r²SCAN gives cubic spinel Ge₃N₄ (temp. 600 K) a third-order force as a percentage of the second-order force for classical thermal displacements of 16, a four-phonon scattering as a percentage of all scattering of heat-carrying phonons of 5 and a coherences' conductivity κC as a percentage of total lattice thermal conductivity of 3.